DFT results

According to PET-OMat-S (machine-learned potential), orthorhombic Ba₃Ge₂Si₂ [Immm, orthorhombic] has a unit cell volume of 422.2 Å³ and a number of atoms in the cell of 14.